[r2SCAN] SrAg3F6 (space group Cmmm): unit cell volume (20 atoms) = 337.0 Å³, volume per atom = 16.85 Å³
[BEEF-vdW] YReOs2B2 (space group Cmmm): conventional cell volume (Z = 2) = 164.3 Å³
[r2SCAN] La31SnO32Se8S16 (space group Pmm2): cell volume V (176 atoms) = 3603 Å³, volume per atom = 20.47 Å³
[r2SCAN] Na2VF4 (space group Cmmm): cell volume = 194.6 Å³, number of atoms in the cell = 14, volume per atom = 13.90 Å³
[SCAN] RhVO4 (space group Pnc2): unit cell volume = 119.9 Å³, number of atoms in the cell = 12
[r2SCAN] K2CaMn2Te4 (space group Cm): unit-cell volume (18 atoms) = 604.8 Å³
[r2SCAN] Rb3NaIr2O9 (space group P63/mmc): cell volume = 467.7 Å³, number of formula units Z = 2
[HSE06+D3] CsNO3 (space group Pmmn): cell volume (10 atoms) = 173.8 Å³